Simulation summary

With r²SCAN+rVV10 and r²SCAN, we obtain for MgV2O2F8 (space group C2/m) a wavenumber ν̃ of the most intense IR line of 600 cm⁻¹, a highest infrared intensity among the vibrational modes of 1191 km/mol, a total IR intensity of 4549 km/mol and a highest polar LO phonon frequency of 1144 cm⁻¹.
Calculations on an AuAl2 contact on SiGe (110) with r²SCAN yield an interfacial energy of 1.07 J m-2.
Calculations on YGa2Al (space group Pnma) with r²SCAN yield a 3p-projected electron count per Al site in the occupied bands of 2.0 and an occupied Al 3p band center relative to the Fermi level of -4.27 eV.
With GLLB-SC, we obtain for BiPbF7 (space group P-1) an electron band mass of 1.02 mₑ.
Calculations on HfRuPtCu (space group Pmmm) with r²SCAN (remark: metallic, and in good metals electrons carry most of the heat) yield a K/G of 2.40, a longitudinal elastic wave velocity (vl) of 4.72 km/s, a S-wave velocity VS of 2.44 km/s, an average sound speed v_avg of 2.74 km/s, a Debye characteristic temperature of 331 K and a minimum lattice thermal conductivity κ_min of 0.88 W m⁻¹ K⁻¹.
With PBEsol, we obtain for Na_Ge (site 2 of 3) in trigonal Ge4Ir (space group No. 152) (substituted fraction x = 1/24) a substitution energy E_sub of 1.39 eV.
With r²SCAN+rVV10, we obtain for tetragonal InSb2Te (space group No. 123) a K0 of 57 GPa.
With r²SCAN, we obtain for La5SnGe2 (space group I4/mcm) a total magnetic moment per atom of 0.34 μB per atom.
Calculations on Si on Ge's site in Zn2GeSiN4 (space group P21) (in equilibrium with the phases into which the crystal would decompose) with r²SCAN with HSE06 band edges yield an E_form (EF at midgap) of -0.10 eV.
Calculations on chalcopyrite BeGeN2 with MACE-MPA-0 (machine-learned potential) yield a polycrystalline shear modulus in the Voigt-Reuss-Hill approximation of 143.9 GPa, a Hill Young's modulus EH of 347.6 GPa, a c11 of 313.3 GPa, a c12 of 138.2 GPa, a c13 of 141.1 GPa and a c33 of 313.5 GPa.
With r²SCAN+U, we obtain for monoclinic LuMoO4 (space group No. 15) a mean atomic volume of 11.7 A^3/atom.
Calculations on Cs2La10Co2I17 (space group C2/m) with r²SCAN+rVV10 yield an E_above_hull of 0.0 meV per atom, a cohesive energy Ec of 4.01 eV/atom, a mass per unit volume of 5.10 g/cm^3 and a heat of formation with spin-orbit effects included of -1.463 eV/atom.
With r²SCAN+rVV10, we obtain for K4Ag3Cl10 (space group I4/mmm) an interband part of Im ε(ω) at a photon energy of 3 eV of 0.28 and an interband part of Im ε(ω) at a photon energy of 5 eV of 0.03.
Calculations on monoclinic ordered IrGe0.25Si0.75 (space group No. 6) with r²SCAN yield a reflection dip wavelength λ_dip of 660 nm and a R at the reflectance dip of 33 %.
With optB88-vdW+SOC, we obtain for hematite (diiron trioxide) (under 5 GPa) (remark: doubtful: the result may owe much to the strain of another method's geometry) an electronic DOS in a window of about ±0.2 eV centered on the Fermi energy of 0.806 states/eV per atom, a largest atomic spin magnetic moment of 0.927 μB and a largest magnitude of the atomic orbital moment μL of 0.041 μB. As measured, Fe2O3 (α, R-3c) at ambient pressure has an ordered moment of 4.9 μB (for Fe).
Calculations on K_i in bixbyite diindium trioxide with a hydrogen-like model (on r²SCAN's band mass) (remark: a hydrogen-like estimate) yield a donor transition level below the conduction band minimum of 0.03 eV and a deepest defect level measured from the nearest band edge of 0.03 eV.